Computed values

Compound & Symmetry & System & Theory & Lowest optical phonon frequency at Γ (imaginary shown as negative) [cm^-1] \\
\hline
ordered Ge0.375Si0.625 & R3m & [0001] axis strained uniaxially by -1.6% & HSE12s & 65.33 \\